According to DFT (r2SCAN), ordered Hg$_{0.4}$Zn$_{0.6}$Se$_{0.4}$S$_{0.2}$Te$_{0.4}$ (space group P1, No. 1) (P1 site ordering, fraction of unlike pairs = 54%) (remark: doubtful: it includes the strain energy of another functional's geometry) has a total energy minus that of the Cm configuration in which 46% of pairs are unlike of 1.300 meV per atom.